When V<sub>3</sub>OF<sub>7</sub> (C222<sub>1</sub>, no. 20) is calculated with r2SCAN+U, the magnetization is 0.48 T. When Tl3Sc3NpSe8 (R-3m) is calculated with r2SCAN+rVV10, the number of electrons in occupied 6s states per Tl atom is 1.9, the VBM-referenced center of mass of the occupied Tl 6s partial DOS is -4.89 eV, the number of electrons in occupied 6p states per Tl atom is 0.9, the number of electrons in occupied 3d states per Sc atom is 1.6, the number of electrons in occupied 6d states per Np atom is 2.3 and the number of electrons in occupied 5f states per Np atom is 3.9. We ran r²SCAN on Mg3TiPd4 (P4/mmm) and found that its Drude plasma energy ħΩ_p is 4.85 eV, its RMS Fermi velocity is 4.83 ×10⁵ m/s, its ρ<sub>0</sub> × λ is 11.1 ×10⁻¹⁶ Ω m², its plasma frequency along the direction where it is lowest is 4.79 eV, its largest principal plasma frequency is 4.89 eV and its ρλ along the most favorable axis is 11.0 ×10⁻¹⁶ Ω m². When Ga4Se3S (P63mc) (+2.4% biaxial strain in the (0001) plane, other dimensions held) is calculated with r2SCAN+D3(BJ), the softest optical mode frequency at q = 0 (negative if unstable) is 11.52 cm⁻¹. When HfZrC2 (P63/mmc) is calculated with GGA-PBEsol, the N(E) within ~0.4 eV of E<sub>F</sub> is 0.180 states/eV per atom. When PdNiSi2 (Pmc21) is calculated with GGA-PBEsol, the λ<sub>ep</sub> is 0.285 and the electron mean free path at 300 K is 10.89 nm. We ran HSE on AlInSe<sub>3</sub> (R3c, no. 161) and found that its calculated minimum direct energy gap is 1.125 eV. When BeRb<sub>2</sub>Cs<sub>2</sub>AsP (R3m, no. 160) ((0001) in-plane biaxial strain of +2.25%, no out-of-plane cell relaxation) is calculated with mTASK, the calculated bandgap energy is 3.74 eV. We ran r²SCAN on Ag<sub>4</sub>Ca<sub>2</sub>F<sub>9</sub> (C2/c, no. 15) and found that its DOS at the Fermi level is 0.37 per eV per atom. When the (101) surface of CuPN2 (I-42d) is calculated with r2SCAN+rVV10 (remark: may be polar), the surface energy is 2.04 J/m². When CuAgSe (Cmcm, no. 63) is calculated with r²SCAN, the average net Bader charge per Ag atom is 0.28 e, the average net Bader charge per Cu atom is 0.34 e and the average net Bader charge per Se atom is -0.62 e. When the point defect Ag<sub>Bi</sub> in BiAgSCl<sub>2</sub> (Cmcm, no. 63) is calculated with r2SCAN with HSE06 band edges (remark: further charges may be stable), the (0/-1) charge transition level above the VBM is 0.01 eV, the (0/-1) charge transition level below the CBM is 1.95 eV, the (-1/-2) charge transition level above the VBM is 0.03 eV and the (-1/-2) charge transition level below the CBM is 1.93 eV. When NiAs-type CoSe is calculated with r²SCAN, the number of electrons in occupied 3d states per Co atom is 7.7, the normalized first moment of the occupied Co 3d projected density of states about E<sub>F</sub> is -2.01 eV, the number of electrons in occupied 4p states per Se atom is 4.6 and the normalized first moment of the occupied Se 4p projected density of states about E<sub>F</sub> is -4.36 eV. We ran r2SCAN+rVV10 and r2SCAN on Cd4BeSe5 (I-4) (remark: signs depend on the cell's orientation) and found that its piezoelectric stress coefficient e<sub>14</sub> is 0.17 C m⁻², its piezoelectric stress coefficient e<sub>15</sub> is 0.11 C m⁻², its piezoelectric stress coefficient e<sub>31</sub> is 0.13 C m⁻² and its piezoelectric stress coefficient e<sub>36</sub> is 0.16 C m⁻². When InPd<sub>3</sub>Zr<sub>2</sub> (P-3m1, no. 164) is calculated with r²SCAN, the wavelength of the reflectance dip is 480 nm and the R at the reflectance dip is 38 %. When ZrGe<sub>2</sub>O<sub>6</sub> (P-31m, no. 162) is calculated with Boltzmann equation in r2SCAN, the coherence fraction κ<sub>C</sub>/(κ<sub>P</sub> + κ<sub>C</sub>) at 300 K from r2SCAN BTE calculations is 2.55 %, the lattice thermal conductivity anisotropy ratio κ<sub>max</sub>/κ<sub>min</sub> at 300 K (BTE, r2SCAN) is 1.11, the worst-direction phonon thermal conductivity k<sub>ph</sub> at 300 K (Boltzmann transport, r2SCAN) is 15.95 W/mK, the mean phonon Γ/ω at 300 K (r2SCAN BTE) is 1.20 % and the average κ<sub>L</sub> (r2SCAN, 300 K) is 17.2 W/mK.